First-principles data

r2SCAN+rVV10 predicts that NdSmBr₅ (P2₁/m) has a mean electron mass of 1.90 electron masses.

r²SCAN gives Zr₂TaNb₅O₁₂ (P1) (remark: doubtful) a mean electron mass of 2.37 electron masses.